| Formula | Space group | Theory | Result |
|---|---|---|---|
| RhPdSb | P4/nmm | DFT-r2SCAN | volumetric mass density 10.41 g/cm³; energy above the lowest-energy combination of other phases -20 meV per atom; crystal binding energy relative to isolated atoms 4.47 eV/atom; DOS(EF) 0.16 per eV per atom |
| Ca5PoSe4 | I4/m | r2SCAN shifted to the HSE06 gap + SOC | refractive index n (λ → ∞) 2.33; high-frequency dielectric constant 5.43; refractive index n (λ = 589 nm) 2.48; static electronic birefringence 0.001; Δn at 589 nm 0.003; energy at which direct absorption first reaches 1 per micrometre 2.86 eV |
| KMnPaO5 | C2/c | r2SCAN+U | magnitude of ms(Mn) with SOC 2.45 μ_B; total spin moment (SOC included) 3.00 μB per formula unit |
| SrGeO3 | Pm-3m | HSEsol | elastic stiffness c33 362 GPa; elastic stiffness c44 169 GPa; elastic stiffness c66 169 GPa |